orthorhombic Cu8SiSe6, Cu vacancy (VCu), 2a position (0, 0.09, 0), optimal growth conditions for forming this defect / r²SCAN with HSE06 band edges (remark: By its imaginary polar vibration the perfect crystal would distort at 0 K, and these numbers are for the undistorted form) / formation energy with Fermi level at valence band top (charge 0) 0.48 eV / formation energy with Fermi level at valence band top (charge -1) 0.51 eV
Hf4ZrSSe9 (#156), neutral Zr antisite on the Hf site (ZrHf) (site 2 of 4), pure-element reservoirs, 45-atom supercell / rVV10 / formation energy -0.11 eV
YCoAl2, film, in (001) orientation,, approx. thickness 14 Å, Si instead of the outermost Al / DFT-LDA / density of states within about 0.2 eV of the Fermi level 0.681 states/eV per atom
parakeldyshite (Na2ZrSi2O7) (#2), p-type conduction / r²SCAN with spin–orbit coupling / Seebeck coefficient at 600 K (doping 1e+18 per cm³) 748 μV/K / Seebeck coefficient at 600 K (doping 1e+19 per cm³) 550 μV/K / Seebeck coefficient at 600 K (doping 1e+20 per cm³) 352 μV/K / Seebeck coefficient at 600 K (doping 1e+21 per cm³) 158 μV/K
amorphous Zr52La48 oxide / r²SCAN+rVV10 (remark: a learned potential made the glass) / density 5.780 g/cm³ / Young's modulus 100.235 GPa / mean coordination of the cations 6.486 / mean bond length 2.297 Å / formation energy -3.720 eV/atom
SrAu3Ge2 (C2/m) / DFT (r2SCAN) / states at Fermi level with spin-orbit coupling 0.37 per eV per atom
Ta2Mn3Co (#166) / DFT (r2SCAN) / elastic constant (C11) 342 GPa / elastic constant (C12) 93.0 GPa / elastic constant (C13) 102 GPa / elastic constant (C33) 400 GPa / elastic constant (C44) 130 GPa / elastic constant (C14) 18.6 GPa
Cd3ZnS2Te2 (Pmm2) / optB88-vdW / lowest optical phonon at the zone centre (negative if imaginary) 23.21 cm⁻¹
CuMg6MnO8 (#123) / r²SCAN+U (remark: has imaginary modes; may be too low, without LO-TO splitting) / highest phonon frequency 621 cm-1
Pd5Pt4Ag (#123) / DFT (r2SCAN) / Curie temperature 149 K / mean field temperature 215 K / Curie Weiss temperature 207 K / magnon bandwidth 593 meV
InGa3AlP5 (R3m) / DFT (r2SCAN) / lowest optical phonon at the zone centre (negative if imaginary) 52.15 cm⁻¹ / mean lattice thermal conductivity at 300 K 35.59 W/(m K) / lattice thermal conductivity across the c axis at 300 K 42.69 W/(m K) / mean lattice thermal conductivity at 300 K with a single isotope of each element 36.77 W/(m K)
ZrPdAg (P4/nmm) / MACE-MPA-0 (machine-learned potential) / shear modulus (Hill average) 40.01 GPa / Young's modulus (Hill average) 106.7 GPa / elastic constant C11 138.0 GPa / elastic constant C12 99.65 GPa / elastic constant C13 87.44 GPa / elastic constant C33 139.2 GPa